Compound & Space group & Case & Method & Remark & Result \\
\hline
podlesnoite (BaCa2C2O6F2) & - & K(Ba) & r2SCAN with HSE06 band edges & further charges may be stable & zero-phonon line (ZPL) for electron capture at q = 0 5.16 eV; structural relaxation energy after a defect of charge 0 captures an electron 1.30 eV; mean phonon energy of the q → q − 1 electron-capture transition with q = 0 77 meV; lower-bound Huang-Rhys factor for capture of an electron by the defect with charge 0 16.8; classical ΔE_b for nonradiative electron capture at charge 0 2.87 eV; PL band maximum ħω_max for radiative capture of a CBM electron in charge state 0 3.86 eV \\
Ni2LuCaAs2 & #164 & - & PBEsol & - & formation energy from the elements -0.94 eV atom⁻¹ \\
Pd4La3P4 & #71 & - & r2SCAN & - & bare conduction-electron plasma energy E_p 2.47 eV; smallest principal Drude plasma energy ħω_p 1.13 eV; solar absorptivity of the opaque material 55 %; T_lum (film thickness 10 nm) 35 %; interband ε_2 averaged over 800–2500 nm 23 \\
HfY2S5 & #62 & at T = 600 K & r2SCAN & - & lattice contribution to the thermal conductivity along a within one grain of size 100 nm 1.2 W/(m·K); b-axis lattice thermal conductivity of a single 100 nm grain 1.6 W/(m·K); lattice contribution to the thermal conductivity along c within one grain of size 100 nm 1.5 W/(m·K) \\
ordered In0.5Al0.5P0.5As0.5 & #115 & - & SG4 & - & volume per atom 23.9 A^3/atom \\
Pr(0001)/hexagonal CdSe(11-20) stack & - & - & r2SCAN+rVV10 & this method failed a lab check: work of separation & work of separation W_sep 1.85 J/m² \\
MoZrN2 & #62 & - & PBEsol+DMFT at 600 K, paramagnetic & - & mass renormalisation factor within DMFT 1.07; γ per formula unit (DMFT) 2.6 mJ/(mol K²); DMFT local moment μ_loc (instantaneous) 1.684 μ_B; DMFT persistent local moment 0.09 μ_B; energy gap from paramagnetic DMFT 0.0 eV \\
Ga5Pt3Ba & #63 & - & r2SCAN & - & imaginary part of the interband dielectric function at 0.5 eV 63; imaginary part of the interband dielectric function at 0.75 eV 47; imaginary part of the interband dielectric function at 1 eV 39; imaginary part of the interband dielectric function at 1.25 eV 29; imaginary part of the interband dielectric function at 1.5 eV 21; imaginary part of the interband dielectric function at 2 eV 12 \\
Mg3Bi2 & Ia-3 & neutral Mg vacancy, Mg-rich & r2SCAN & - & energy of formation 2.19 eV \\
Al2CaO4-II & - & - & r2SCAN shifted to the HSE06 gap & - & direct absorption onset at α = 1 μm⁻¹ 6.64 eV; calculated E_onset − E_g 0.38 eV; direct absorption onset at α = 10 μm⁻¹ 7.35 eV; direct contribution to the absorption coefficient at 589 nm 0.00 per μm; η_max of an ideal 0.5 μm thick solar cell (direct transitions only) 0.0 % \\
ordered MgTe0.5S0.5 & #156 & S(i), under the most favorable growth conditions for the defect & r2SCAN+rVV10 with HSE06 band edges & further charges may be stable & formation energy E_f of the defect with charge 0 for a Fermi level at the top of the valence band 2.27 eV; formation energy E_f of the defect with charge -1 for a Fermi level at the top of the valence band 3.58 eV; formation energy E_f of the defect with charge -2 for a Fermi level at the top of the valence band 4.66 eV \\
ZnO0.978Te0.022 & F-43m & random alloy & r2SCAN & - & heat of mixing 26.0 meV per atom; regular-solution coefficient of the mixing energy 2.389 eV per shared site; theoretical density 5.79 g/cm3; excess volume relative to Vegard's law -0.3 % \\